r²SCAN run on MoVNaO6 (Cm) finished: Na-site Vzz = -0.72 ×10²¹ V/m², EFG asymmetry parameter η at the Na site = 0.99, absolute value of the nuclear quadrupole coupling constant of sodium = 1.80 MHz, highest nuclear quadrupole resonance frequency of sodium = 1.04 MHz, V-site Vzz = -3.97 ×10²¹ V/m², EFG asymmetry parameter η at the V site = 0.69
r2SCAN+rVV10 run on AuFr2As (Cmcm) finished: ΔE(VB1–VB2) = 0.98 eV
r²SCAN run on InCu2LaO4 (P-3m1) finished: highest infrared-active longitudinal optical mode frequency = 703 cm-1
r²SCAN run on ZnAu4Ac2Si3 (P-4m2) finished: unscreened free-electron (Drude) plasma energy = 4.58 eV, minimum unscreened plasma energy over polarizations = 3.76 eV, lowest bulk plasmon energy = 13.40 eV, solar-weighted absorptance of an optically thick sample = 43 %, daylight transmittance of a 10 nm film = 28 %, energy width ΔE of the hyperbolic window = 0.00 eV
RPBE run on ZnNiTb (P-62m), (0001) facet finished: RPBE-calculated adsorption energy E_ads for CO = -2.04 eV
r2SCAN+rVV10 with HSE06 band edges run on orthorhombic Pd3Te2(010) contact to cubic RuS2(100) (remark: this method failed a lab check: a barrier's change between two metals on one substrate) finished: electron barrier height = 0.35 eV, hole barrier height = 1.40 eV
r2SCAN+U run on NbPuRbO6 (C2) finished: formation enthalpy = -2.7 eV atom⁻¹
r2SCAN+rVV10 run on Bi3CrSe6 (P21/m) finished: pressure derivative of the band gap = -18.0 meV/GPa, computed hydrostatic deformation potential of the gap (dE_g/dlnV) = 0.64 eV, computed volume deformation potential of the minimum direct band gap = -0.29 eV, volume dependence of the magnetic moment, ∂ln m/∂ln V = 0.24, K = 35.5 GPa
RPA@r2SCAN run on Au4W (R-3m) finished: formation enthalpy = 0.2 eV atom⁻¹
r²SCAN run on GaCuY2Ge2 (Pmm2) finished: C11 = 144 GPa, C12 = 38.8 GPa, C13 = 36.3 GPa, C22 = 203 GPa, C23 = 73.1 GPa, C33 = 212 GPa
r²SCAN run on MnCr2 (Cmcm) finished: closest Cr–Mn contact distance = 2.59 Å
r²SCAN run on Cd2OsC6N6 (P-31m), 189Os Mössbauer spectroscopy finished: Os Mössbauer isomer shift with respect to the ¹⁸⁹Ir source = -0.14 mm/s
r²SCAN run on Cs3PuO4(OH)2·3H2O (C2/c), (100) surface, ending in half a plane of CsO over H finished: m_loc of the uppermost Pu sites = 0.95 μB
r²SCAN run on Ti2CuZn (P4/mmm) finished: absolute value of the nuclear quadrupole coupling constant of copper = 13.9 MHz, highest nuclear quadrupole resonance frequency of copper = 6.93 MHz, Zn-site Vzz = -4.05 ×10²¹ V/m², EFG asymmetry parameter η at the Zn site = 0.00, absolute value of the nuclear quadrupole coupling constant of zinc = 11.9 MHz, highest nuclear quadrupole resonance frequency of zinc = 3.58 MHz
r²SCAN run on MgIr4ZnGa2 (P4/mmm) finished: C11 = 378 GPa, C12 = 137 GPa, C13 = 160 GPa, C33 = 352 GPa, C44 = 121 GPa, C66 = 95.9 GPa
r²SCAN run on Ca2InRhO6 (P21/c), (10-1) surface, ending in O over O, O and Ca2InRh finished: surface energy = 1.3 J m⁻²